Simulation summary

YGa2N3 in Cmc21 | PET-OMat-S (machine-learned potential) | volume of the unit cell: 324.9 Å³ | number of formula units Z: 4